Simulation summary

Ce2MgCu2 (P4/mbm) was studied in r2SCAN meta-GGA, where its Cu–Cu nearest-neighbor distance equals 2.66 Å, its nearest-neighbour Ce–Cu distance equals 2.99 Å and its nearest-neighbour Mg–Cu distance equals 3.15 Å. Within r2SCAN+rVV10, orthorhombic ordered In0.5Al0.5PSe4 (P222) is found to have a nearest-neighbour P–Se distance of 2.23 Å, a nearest-neighbour Al–Se distance of 2.39 Å and a nearest-neighbour In–Se distance of 2.58 Å. Within r2SCAN+U, monoclinic Ce2 Cl4 S1 (C2/c) is found to have a nearest-neighbour Ce–Cl distance of 2.84 Å and a nearest-neighbour Ce–S distance of 2.84 Å. rhombohedral Ca2 Co1 Si1 (R3m) was studied in r2SCAN+rVV10, where its nearest-neighbour Co–Si distance equals 2.28 Å, its nearest-neighbour Ca–Co distance equals 3.02 Å and its nearest-neighbour Ca–Si distance equals 3.02 Å. Within r2SCAN meta-GGA, orthorhombic Ba1 La2 N4 Ti1 (Cmcm) is found to have a nearest-neighbour Ti–N distance of 1.87 Å, a nearest-neighbour La–N distance of 2.52 Å and a nearest-neighbour Ba–N distance of 2.98 Å. Nb3MoTe8 (Pm) was studied in r2SCAN+rVV10, where its nearest-neighbour Mo–Te distance equals 2.73 Å and its nearest-neighbour Nb–Te distance equals 2.78 Å. triclinic C24H28Cl4N4O4Pt (P-1) was studied in r2SCAN+rVV10, where its nearest-neighbour N–H distance equals 1.02 Å, its nearest-neighbour H–C distance equals 1.08 Å, its nearest-neighbour C–O distance equals 1.22 Å, its nearest-neighbour N–C distance equals 1.28 Å, its C–C nearest-neighbor distance equals 1.38 Å and its nearest-neighbour N–Pt distance equals 2.02 Å. Within r2SCAN meta-GGA, Li4Ge (P213) is found to have a nearest-neighbour Li–Ge distance of 2.61 Å. tetragonal Ca1 F6 Li1 Tl1 (P42nm) was studied in r2SCAN meta-GGA, where its nearest-neighbour Li–F distance equals 2.08 Å, its nearest-neighbour Tl–F distance equals 2.17 Å and its nearest-neighbour Ca–F distance equals 2.23 Å. Cr5Rh6Sb (C2/m) was studied in r2SCAN meta-GGA, where its nearest-neighbour Cr–Rh distance equals 2.63 Å, its Cr–Cr nearest-neighbor distance equals 2.65 Å and its nearest-neighbour Rh–Sb distance equals 2.70 Å. Ra3In2O5Cl2 (I4/mmm) was studied in r2SCAN meta-GGA, where its nearest-neighbour In–O distance equals 2.07 Å, its nearest-neighbour Ra–O distance equals 2.79 Å and its nearest-neighbour In–Cl distance equals 3.21 Å. Within r2SCAN meta-GGA, monoclinic Pd2 Sn2 Sr1 (C2/m) is found to have a nearest-neighbour Pd–Sn distance of 2.66 Å and a nearest-neighbour Sr–Pd distance of 3.29 Å. Within r2SCAN+U, tetragonal Cl1 Mo1 O5 P1 Rb1 (P4/nmm) is found to have a nearest-neighbour P–O distance of 1.54 Å, a nearest-neighbour Mo–O distance of 1.66 Å, a nearest-neighbour Mo–Cl distance of 2.62 Å and a nearest-neighbour Rb–O distance of 3.09 Å. Within r2SCAN meta-GGA, Mn2NiGe (P4/mmm) is found to have a nearest-neighbour Mn–Ge distance of 2.63 Å and a nearest-neighbour Mn–Ni distance of 2.63 Å. Within r2SCAN+rVV10, Rb3TcCl7 (Cm) is found to have a nearest-neighbour Tc–Cl distance of 2.35 Å and a nearest-neighbour Rb–Cl distance of 3.20 Å. CoRh3Zn2 (P4/mmm) was studied in r2SCAN meta-GGA, where its nearest-neighbour Co–Rh distance equals 2.55 Å and its nearest-neighbour Rh–Zn distance equals 2.58 Å. La3Pd2Sn3 (Cmcm) was studied in r2SCAN meta-GGA, where its nearest-neighbour Pd–Sn distance equals 2.72 Å, its nearest-neighbour La–Pd distance equals 3.30 Å and its nearest-neighbour La–Sn distance equals 3.30 Å. orthorhombic Cu6 Mg6 Y1 (Immm) was studied in r2SCAN meta-GGA, where its Cu–Cu nearest-neighbor distance equals 2.58 Å, its nearest-neighbour Mg–Cu distance equals 2.67 Å and its nearest-neighbour Y–Mg distance equals 3.07 Å. Within r2SCAN meta-GGA, rhombohedral Co7 La3 Pd2 (R-3m) is found to have a Co–Co nearest-neighbor distance of 2.50 Å, a nearest-neighbour Co–Pd distance of 2.64 Å, a nearest-neighbour La–Pd distance of 2.92 Å and a nearest-neighbour La–Co distance of 2.95 Å. monoclinic Cu1 Mg1 O6 Se2 (C2/m) was studied in r2SCAN+U, where its nearest-neighbour Se–O distance equals 1.63 Å, its nearest-neighbour Cu–O distance equals 1.95 Å and its nearest-neighbour Mg–O distance equals 2.03 Å. Within r2SCAN+rVV10, tetragonal Sb1 Te3 (P4/mmm) is found to have a nearest-neighbour Sb–Te distance of 3.15 Å and a Te–Te nearest-neighbor distance of 3.15 Å. Within r2SCAN meta-GGA, monoclinic Fe1 Mn3 (P21/m) is found to have a nearest-neighbour Mn–Fe distance of 2.50 Å and a Mn–Mn nearest-neighbor distance of 2.52 Å. Within r2SCAN+U, trigonal Ba1 Mn1 O6 Te1 (P312) is found to have a nearest-neighbour Mn–O distance of 1.91 Å, a nearest-neighbour Te–O distance of 1.93 Å and a nearest-neighbour Ba–O distance of 2.69 Å. Within r2SCAN meta-GGA, KGe3TaO9 (P-6c2) is found to have a nearest-neighbour Ge–O distance of 1.73 Å, a nearest-neighbour Ta–O distance of 1.97 Å and a nearest-neighbour K–O distance of 2.93 Å.